CrTeS (F-43m) / r2SCAN meta-GGA / E_form: -0.6 eV atom⁻¹
Pt5Rh3 (I4/mmm) / HSE06 hybrid DFT (remark: doubtful: it includes the strain energy of another functional's geometry) / E_form: 0.0 eV atom⁻¹
C7H5ClN2O2 (P-1) / r2SCAN+rVV10 / E_form: -0.1 eV atom⁻¹
AuY6Te5 (C2/m) / r2SCAN+rVV10 / E_form: -1.5 eV atom⁻¹
In3CuTe5 (P63/mmc) / r2SCAN+rVV10 / E_form: -0.2 eV atom⁻¹
Mo2Pt2S5Te3 (P3m1) / mBEEF (remark: doubtful: it includes the strain energy of another functional's geometry) / E_form: -0.1 eV atom⁻¹
Cs2ZnCl2F3 (Cmmm) / SevenNet-l3i5 (machine-learned potential) / E_form: -2.0 eV atom⁻¹
IrTa2 (I4/mcm) / r2SCAN meta-GGA / E_form: -0.5 eV atom⁻¹